DFT results

formula & symmetry & case & functional & remark & result \\
\hline
hexagonal trilithium phosphide & P6$_{3}$/mmc, No. 194 & Se-for-P substitution, in the growth that favours it most & r2SCAN with HSE06 band edges & - & defect formation energy at the valence band maximum (q = +1) -1.08 eV; defect formation energy at the valence band maximum (q = 0) 0.18 eV \\
stannous tungstate & P2/c, No. 13 & - & r2SCAN shifted to the HSE06 gap & - & long-wavelength refractive index 2.22; ε$_{inf}$ 4.91; refractive index at 589 nm 2.32; double refraction at long wavelengths 0.225; birefringence at a wavelength of 589 nm 0.271; reciprocal dispersive power 14 \\
IrCuS$_{4}$ & P2/m, No. 10 & - & r2SCAN & - & volume 18 Å3/atom \\
Y$_{2}$Pt$_{3}$Pd$_{3}$ & Pmmm, No. 47 & on the lattice of Sc2Pt3Pd3 & LDA (VWN) & - & density of electronic states g(E) within roughly 0.2 eV on either side of the Fermi level 0.691 states/eV per atom \\
Rb2UO2S2 & C2/m & - & r2SCAN+rVV10 shifted to the HSE06 gap & - & long-wavelength refractive index 2.05; ε$_{inf}$ 4.22; refractive index at 589 nm 2.21; double refraction at long wavelengths 0.315; birefringence at a wavelength of 589 nm 0.522; reciprocal dispersive power 5.9 \\
Nd2Cu(SO4)2(TeO3)2 & P-1 & - & r2SCAN+U & - & MFA critical temperature neglecting the 4f magnetic moments 7.3 K; θ$_{CW}$ without 4f moments -7.3 K; magnon bandwidth W 3.8 meV; fastest spin-wave speed 3.0 km/s; minimum magnon velocity v$_{min}$ 0.12 km/s \\
Cd$_{3}$BeTe$_{4}$ & P$\bar{4}$3m, No. 215 & Cd self-interstitial & HSE06 & further charges may be stable & trap level E$_{t}$ − E$_{v}$ (2+/0) 1.14 eV; trap depth E$_{c}$ − E$_{t}$ (2+/0) 0.96 eV \\
K$_{2}$RaU$_{2}$O$_{7}$ & I4/mmm, No. 139 & - & r2SCAN+U & - & conduction-band density-of-states effective mass 9.6 m0; conduction band effective density of states N$_{c}$ at 300 K 7.4e+20 cm⁻³; energy difference from the first conduction band to the next with the same spin 0.00 eV; hole density-of-states effective mass 38 m0; valence-band effective DOS at 300 K 5.8e+21 cm⁻³; ΔE to next VB (same spin) 0.00 eV \\
Ta$_{4}$Nb$_{5}$Rh & P4/mmm, No. 123 & - & r2SCAN & - & calculated band-gap energy (incl. SOC) 0.00 eV \\
Ti$_{4}$Ge$_{2}$N$_{7}$ & R$\bar{3}$m, No. 166 & - & r2SCAN+rVV10, from the optical spectrum & - & plasma frequency ω$_{p}$ of the free electrons 3.86 eV \\
Cd2Hg3Te5 & R3m & - & Stillinger-Weber (force field) & - & G$_{H}$ 16.51 GPa; aggregate Young's modulus Y (VRH) 43.85 GPa; elastic constant C$_{11}$ 66.60 GPa; elastic constant C$_{12}$ 31.52 GPa; elastic constant C$_{13}$ 29.20 GPa; elastic constant C$_{33}$ 68.77 GPa \\
EuAu$_{5}$Ga & I$\bar{4}$m2, No. 119 & - & r2SCAN & - & calculated band-gap energy (incl. SOC) 0.00 eV \\
Al$_{4}$PN$_{3}$ & P$\bar{4}$3m, No. 215 & - & HSE06 & - & calculated VBM–CBM gap 0.6 eV \\
Li3Au4Al & I4/mmm & - & r2SCAN & - & zz component of the Al electric-field-gradient tensor in its principal axis system -0.09 ×10²¹ V/m²; asymmetry parameter η of the Al EFG tensor 0.00; Al NQCC (absolute value) 0.334 MHz; Al NQR frequency ν$_{NQR}$ (highest line) 0.100 MHz \\
CaTlInBr$_{2}$Cl$_{2}$ & Cm, No. 8 & - & DD-RSH-CAM & - & calculated VBM–CBM gap 4.6 eV \\
RuIrO$_{4}$ & Cmmm, No. 65 & - & r2SCAN & - & 11 component of the elastic stiffness tensor in Voigt notation 513 GPa; 12 component of the elastic stiffness tensor in Voigt notation 68.8 GPa; 13 component of the elastic stiffness tensor in Voigt notation 203 GPa; 22 component of the elastic stiffness tensor in Voigt notation 531 GPa; 23 component of the elastic stiffness tensor in Voigt notation 196 GPa; 33 component of the elastic stiffness tensor in Voigt notation 628 GPa \\
Fm-3m Pt(110) on Pnma Sb2S3(100) & - & - & r2SCAN+rVV10 & - & smallest cross-interface atomic separation 2.25 Å; dipole-induced potential shift at the interface 0.382 eV \\
Ag$_{2}$ZnIn & P4mm, No. 99 & - & r2SCAN & - & mean Bader basin volume V$_{Bader}$ of Ag 18.7 Å^3; mean Bader basin volume V$_{Bader}$ of Zn 15.2 Å^3; mean Bader basin volume V$_{Bader}$ of In 20.0 Å^3 \\
WFeCo$_{2}$ & Fm$\bar{3}$m, No. 225 & - & r2SCAN & - & total DOS at the Fermi energy calculated with SOC 0.60 per eV per atom; E$_{coh}$ (SOC) 5.26 eV atom⁻¹ \\
non-crystalline SiC (atomic ratio Si:C = 62:38, 2.555 g/cm3) & - & - & r2SCAN+rVV10 & a learned potential made the glass & modulus of elasticity in tension 195.114 GPa; average nearest-neighbor bond length 2.043 Å; E$_{form}$ 0.240 eV atom⁻¹; pressure (p) -7.968 GPa \\
Hf$_{2}$Zn$_{2}$In & Cmmm, No. 65 & - & r2SCAN & - & modulus of rigidity (G) 71.2 GPa; modulus of elasticity in tension 178 GPa; Poisson's ratio 0.25; crystallographic density D$_{x}$ 10.9 g/cc; incompressibility K 117 GPa; universal elastic anisotropy index 0.31 \\
In$_{2}$AsP & I$\bar{4}$2d, No. 122 & - & r2SCAN+rVV10 & without LO-TO splitting & highest phonon wavenumber at q = 0 (without LO–TO splitting) 324 1/cm \\
Cu$_{2}$MgSnTe$_{4}$ & I$\bar{4}$2m, No. 121 & Te monovacancy, in the growth that favours it most & r2SCAN+rVV10 with HSE06 band edges & further charges may be stable & defect formation energy with E$_{F}$ halfway between the VBM and CBM 1.65 eV \\
NaTbGeO4 & Pnma & - & r2SCAN & - & average on-site force constant of Na 59 N/m; average on-site force constant of Tb 241 N/m; average on-site force constant of Ge 591 N/m; average on-site force constant of O 228 N/m \\